Computed values

We ran r2SCAN on barite-type cesium perchlorate and found that its electrons per atom (filled shells, Cs 5p) is 6.0, its band centre from the valence band top (filled shells, Cs 5p) is -5.16 eV, its electrons per atom (filled shells, Cl 3p) is 1.4, its band centre from the valence band top (filled shells, Cl 3p) is -7.00 eV, its electrons per atom (filled shells, O 2p) is 4.7 and its band centre from the valence band top (filled shells, O 2p) is -2.45 eV.